Calculations on Ge2MnNi3 (P63/mmc) with DFT-r2SCAN yield a magnetic moment per formula unit of 0.00 μB.
With DFT-r2SCAN, we obtain for Fe3K2O6Pd (R-3m) (remark: another spin order may be lower) a net magnetic moment of 4.10 μB per formula unit.
Calculations on BMnO5Y (C2/m) with r2SCAN+U yield a magnetic moment of 0.00 μB per formula unit.
Calculations on Ag2CdSSnTe3 (P1) with DFT-r2SCAN yield a total magnetic moment per formula unit of 0.00 μB.
Calculations on YCu3O6 (P-1) with DFT-r2SCAN yield a magnetic moment of 0.00 μB per formula unit.
Calculations on DyNiSb (F-43m) with DFT-r2SCAN (remark: other calculations of this phase find no net moment) yield a magnetic moment of 4.98 μB/formula unit.
Calculations on FeNa3O3 (P21/c) with r2SCAN+U yield a magnetic moment of 0.00 μB per formula unit.
Calculations on O8RhRuSr2 (P1) with DFT-r2SCAN yield a total magnetic moment of 0.00 μB/formula unit.